crystal, method, result
"I-42d CuAlTe2 (110)/I-42d CuGaTe2 (110), lattice match 3", r2SCAN+rVV10, W_sep 0.36 J/m^2; d_min across the interface 2.32 angstrom; interface dipole barrier 0.03 eV
P212121 BaGeO3 (001)/F-43m GaP (110), r2SCAN+rVV10, W_sep 0.889 J/m^2; minimum atom–atom distance between film and substrate 2.00 angstrom; potential step due to the interface dipole -2.45 eV